Simulation summary

formula, space group, case, theory, remark, result
AlSb, F-43m, Al on Sb's site, r2SCAN+rVV10 with HSE06 band edges, further charges may be stable, unpaired electrons (charge 0) 0.00; unpaired electrons (charge -1) 1; unpaired electrons (charge -2) 0.00
Ga1 Mg2 N4 P1, Pmn21, "point defect Ga_{N}, 4b position, fractional coordinates 0.22, 0.81, 0.09", r2SCAN with HSE06 band edges, further charges may be stable, unpaired electrons (charge +4) 0.00; unpaired electrons (charge +3) 1; unpaired electrons (charge +2) 0.00; unpaired electrons (charge +1) 1; unpaired electrons (charge 0) 0.00; unpaired electrons (charge -1) 1
Hg1 Mg2 S4 Zn1, I-42m, point defect V_{Zn}, r2SCAN with HSE06 band edges, further charges may be stable, unpaired electrons (charge +2) 0.00; unpaired electrons (charge 0) 0.00; unpaired electrons (charge -1) 1; unpaired electrons (charge -2) 0.00
ordered BaSe0.25S0.75, Cmmm, point defect N_{Se}, r2SCAN+rVV10 with HSE06 band edges, -, unpaired electrons (charge +1) 2; unpaired electrons (charge 0) 1; unpaired electrons (charge -1) 0.00
Mg3ZnO4, Cm, interstitial Zn, r2SCAN with HSE06 band edges, further charges may be stable, unpaired electrons (charge +2) 0.00; unpaired electrons (charge +1) 1; unpaired electrons (charge 0) 0.00
Ga2 S2 Te1, Cc, "point defect Co_{Ga}, 4a (0, 0.07, 0)", r2SCAN+rVV10 with HSE06 band edges, -, unpaired electrons (charge -1) 3; unpaired electrons (charge -2) 2
pyrophyllite dehydroxylate (Al2Si4O11), -, point defect O_{i}, r2SCAN+rVV10 with HSE06 band edges, further charges may be stable, unpaired electrons (charge 0) 0.00; unpaired electrons (charge -1) 1; unpaired electrons (charge -2) 0.00
SrZn2As2, P-3m1, O on As's site, r2SCAN with HSE06 band edges, -, unpaired electrons (charge +1) 0.00; unpaired electrons (charge -1) 0.00; unpaired electrons (charge -2) 1
Cd2 Hg1 S3, Cmc21, point defect V_{Hg}, r2SCAN+rVV10 with HSE06 band edges, further charges may be stable, unpaired electrons (charge +2) 0.00; unpaired electrons (charge 0) 0.00; unpaired electrons (charge -1) 1; unpaired electrons (charge -2) 0.00
SnGeO4, Cmmm, "N on O's site, site 4h at 0.21 0 0.5", r2SCAN with HSE06 band edges, further charges may be stable, unpaired electrons (charge 0) 1; unpaired electrons (charge -1) 0.00
Hf1 O2, Pca21, point defect Cd_{Hf}, r2SCAN with HSE06 band edges, further charges may be stable, unpaired electrons (charge 0) 0.00; unpaired electrons (charge -1) 1; unpaired electrons (charge -2) 0.00
Mg1 Mo1 O6 Te1, P21212, point defect O_{i}, r2SCAN+rVV10 with HSE06 band edges, -, unpaired electrons (charge +2) 0.00; unpaired electrons (charge +1) 1; unpaired electrons (charge 0) 0.00; unpaired electrons (charge -2) 0.00
MgZnSeS, R3m, Se vacancy, r2SCAN with HSE06 band edges, -, unpaired electrons (charge +2) 0.00; unpaired electrons (charge 0) 0.00; unpaired electrons (charge -1) 1; unpaired electrons (charge -2) 0.00
thortveitite (Sc2Si2O7), C2/m, Sc on Si's site, r2SCAN with HSE06 band edges, -, unpaired electrons (charge +1) 0.00; unpaired electrons (charge 0) 1; unpaired electrons (charge -1) 0.00
La1 O9 V3, P21/m, point defect H_{i}, r2SCAN with HSE06 band edges, -, unpaired electrons (charge +1) 0.00; unpaired electrons (charge 0) 1
alpha-Li2O, -, point defect N_{O}, r2SCAN with HSE06 band edges, -, unpaired electrons (charge +1) 2; unpaired electrons (charge 0) 1; unpaired electrons (charge -1) 0.00